* CuScAl4O8 in R3m: HSE06 mass per unit volume 4.182 g cm⁻³, average nearest-neighbor distance ⟨dNN⟩ 1.872 Å, lattice parameter a 5.694 Å, unit-cell parameter c 14.61 Å, average distance from the Sc site to its 6 nearest neighbors 2.071 Å
* amorphous InGaZnO4, Al on In's site: HSE06 (remark: this method failed its lab check; a learned potential made the glass; the carrier often lies away from the defect) std. dev. of the +1/0 charge transition level (above VBM, over sites) 0.33 eV
* rhombohedral Bi3 Np1 Se8 Tl3 in R-3m: r²SCAN+rVV10 shifted to the HSE06 gap calculated excess of the optical onset over the energy gap 0.50 eV, direct-transition absorption onset at α = 10 × 10⁴ cm⁻¹ 2.09 eV, direct-transition absorption coefficient α(589 nm) 10 per μm, theoretical maximum power conversion efficiency of a 0.5 μm thick solar cell from direct absorption 19.6 %
* tetragonal Cu2 Hf2 Mg1 in P4/mbm: r²SCAN heat of formation -0.11 eV atom⁻¹
* tetragonal Ba2 Pd5 Sb1 in I4mm: r²SCAN R at λ = 450 nm 39 %, R at λ = 550 nm 46 %, R at λ = 633 nm 49 %, R at λ = 650 nm 49 %
* Ba3ZnNb2O9 in P-3m1, Co on Zn's site: r²SCAN with HSE06 band edges (remark: further charges may be stable) zero-phonon energy for electron capture at a centre of charge +1 2.38 eV, lattice relaxation energy for electron capture by the +1 charge state 0.86 eV, mean phonon energy of the q → q − 1 electron-capture transition with q = +1 67 meV, lower bound on the HR factor for electron capture at charge +1 12.8, classical activation energy for non-radiative electron capture by a centre of charge +1 0.66 eV, emission peak energy for radiative electron capture in charge state +1 1.51 eV
* triclinic C15H11N3O6 in P-1: r²SCAN+rVV10 average Bader volume of C 9.6 Å³, average Bader volume of H 4.7 Å³, average Bader volume of O 16.8 Å³, average Bader volume of N 11.5 Å³
* Sr0.5Ca0.5Sn0.5Ge0.5O3/LaAlO3 on LaAlO3(001): a dielectric-dependent hybrid with spin–orbit coupling (remark: this method failed a lab check: barrier for electrons) electron barrier from Sr0.5Ca0.5Sn0.5Ge0.5O3 into LaAlO3 1.460 eV
* Ta2Ru3 in I4/mmm: r²SCAN volume per atom 15.6 A^3/atom
* triclinic C14H14Sn in P-1: r²SCAN+rVV10 n-type DOS effective mass 6.2 mₑ, effective density of states in the conduction band at room temperature 3.9e+20 cm^-3, energy difference between the first and second conduction bands 0.03 eV, hole effective mass mh* 3.4 mₑ, density-of-states mass md* for holes 3.2 mₑ, 300 K effective density of valence-band states NV 1.4e+20 cm^-3
* orthorhombic Bi3 Nb1 O7 in C222_1: r²SCAN B 118 GPa
* orthorhombic Cu2ZnSnS4 (CZTS) in Pmn2_1: r²SCAN temperature coefficient of the conduction band edge at room temperature (fixed lattice) -0.15 meV/K, conduction band edge shift due to zero-point motion in a fixed cell -34 meV, phonon-induced CBM shift at room temperature in a fixed cell -62 meV
* monoclinic Ge2 O7 Sc1 Y1 in C2, -2.4% biaxial strain in the (001) plane: r²SCAN+D3(BJ)-ATM E_strain 9.605 meV per atom, avg. in-plane stress (+ = tension) -5.008 GPa
* Sr4As2O in P21/m: r²SCAN+rVV10 average Bader volume of Sr 22.1 Å³, average Bader volume of As 50.2 Å³, average Bader volume of O 17.3 Å³
* trigonal In2 Sn2 Te5 in P-3m1: rev-vdW-DF2 (remark: doubtful: two programs disagree under rev-vdW-DF2) volume per atom 31.7 A^3/atom
* amorphous Ni50W24Ta14B12: r²SCAN (remark: a learned potential made the glass; this method failed its lab check) total thermal conductivity at 600 K 10.1 W m⁻¹ K⁻¹
* trigonal N8 O6 P6 Sr3 in P-3, V_N center, site 6g at 0.03 0.33 0.39: r²SCAN with HSE06 band edges (remark: further charges may be stable) unpaired electron number in the q = +1 state 0.00, unpaired electron number in the q = -1 state 0.00, unpaired electron number in the q = -2 state 1, unpaired electron number in the q = -3 state 0.00
* trigonal C2 Hf1 Si2 V3 in P3m1: PET-OMat-S (machine-learned potential) C44 159.3 GPa, Poisson's ratio (Voigt–Reuss–Hill average) 0.236, longitudinal sound velocity vl (polycrystalline) 7.011 km/s, speed of sound (shear waves, polycrystal) 4.123 km/s, ΘD (elastic) 588.0 K
* Mg6Ni5Rh in Cmmm: r²SCAN ħω_p 4.60 eV, Fermi velocity vF (rms) 5.90 ×10⁵ m/s, bulk resistivity × electron mean free path 15.9 ×10⁻¹⁶ Ω m², lowest free-carrier plasma energy 4.24 eV, maximum plasma frequency 4.78 eV, resistivity scaling figure of merit ρλ for the best axis 15.2 ×10⁻¹⁶ Ω m²
* tetragonal B1 Cu1 Hg2 S4 in I-4: HSE06 with spin–orbit coupling Seebeck coefficient at zero doping and 900 K with 1/τ(E) ∝ DOS(E) -682 μV/K
* cubic Co4 Rh1 Ti1 in F-43m: r²SCAN Vzz(Ti) 0.00 ×10²¹ V/m², Vzz(Co) -5.36 ×10²¹ V/m², Co quadrupolar asymmetry parameter ηQ 0.00, size of the Co NMR quadrupolar coupling CQ 54.4 MHz, highest-frequency Co NQR line 11.7 MHz, Vzz(Rh) 0.00 ×10²¹ V/m²
* monoclinic Bi2 Ca1 O4 in Cm: r²SCAN shifted to the HSE06 gap with spin–orbit coupling n (E ∥ b, λ = 589 nm) 2.48, refractive index for 589 nm light polarised at an angle of 42° to the a-axis 2.54, n at 589 nm along the indicatrix axis 44° from the crystallographic c axis 2.60
* orthorhombic Ba1 Pd1 Sn2 in Cmcm: r²SCAN+SOC heat of formation -0.75 eV atom⁻¹
* cattierite (cobalt disulfide): r²SCAN N_3d(EF) of Co in states/(eV·Co atom) 0.48, N_3p(EF) of S in states/(eV·S atom) 0.22
* triclinic O9 P2 Ti2 in P-1, positive charge carriers (holes): r²SCAN with spin–orbit coupling (remark: The holes are so heavy that they may hop rather than move in bands, which the calculation assumes) peak thermoelectric power factor per relaxation time at room temperature 3.6 ×10¹⁰ W/(m K² s), peak thermoelectric power factor per relaxation time at 600 K 3.4 ×10¹⁰ W/(m K² s), peak thermoelectric power factor per relaxation time at 900 K 4.8 ×10¹⁰ W/(m K² s)
* triclinic PdC10N2H8Cl4 in P-1: r²SCAN+rVV10 average Bader volume of N 11.6 Å³, average Bader volume of H 5.8 Å³, average Bader volume of Pd 17.3 Å³, average Bader volume of C 10.1 Å³, average Bader volume of Cl 30.8 Å³
* trigonal F6 K2 Os1 in P-3m1: HSE06 calculated smallest valence-to-conduction band separation at the same k-point 2.31 eV
* tetragonal Ca1 Ge2 Zn2 in P4/nmm: r²SCAN minimum Zn–Ge interatomic distance 2.41 Å, minimum Ca–Ge interatomic distance 3.23 Å
* LaAu in Pnma: r²SCAN elastic stiffness C11 87.5 GPa, elastic stiffness C12 53.4 GPa, elastic stiffness C13 63.1 GPa, elastic stiffness C22 101 GPa, elastic stiffness C23 64.7 GPa, elastic stiffness C33 96.7 GPa
* tetragonal Ga1 N4 Ti8 in I4/m: LDA incompressibility 193 GPa
* triclinic C9H8ClNO3 in P-1: r²SCAN+rVV10 shifted to the HSE06 gap zero-frequency electronic refractive index 1.76, ε∞ 3.10, RI at 589 nm 1.81, long-wavelength birefringence 0.396, birefringence at 589 nm 0.468, Abbe no. 19
* Ba2GdInSe5 in Cmc21: r²SCAN+rVV10 elastic stiffness C11 88.8 GPa, elastic stiffness C12 23.6 GPa, elastic stiffness C13 32.5 GPa, elastic stiffness C22 53.8 GPa, elastic stiffness C23 27.8 GPa, elastic stiffness C33 60.2 GPa